Simulation summary

formula	symmetry	method	result
RbIO3	R3m, rhombohedral	r2SCAN meta-GGA	mean Bader atomic volume of rubidium 26.0 Å^3; mean Bader atomic volume of iodine 15.9 Å^3; mean Bader atomic volume of oxygen 17.3 Å^3
FePtCu	Imm2, orthorhombic	r2SCAN meta-GGA	log-log slope of magnetic moment versus volume 0.35; incompressibility K 198 GPa